Computed values

crystal & symmetry & method & enthalpy of formation [eV/atom] \\
\hline
InTlP$_{2}$S$_{7}$ & No. 5 & r2SCAN+rVV10 & -0.5 \\